Simulation summary

Formula	Space group	Method	D(EF) [per eV per atom]
CaScNi2Ge2	P-3m1	r2SCAN	0.51